Computed values

Compound  Space group  Theory  Result
PdNiSn  P21/m  HSE06  unit cell volume 93.49 Å³; number of formula units Z 2
WTeO6  P2_1/c, monoclinic  r²SCAN+U  unit cell volume (16 atoms) 193.0 Å³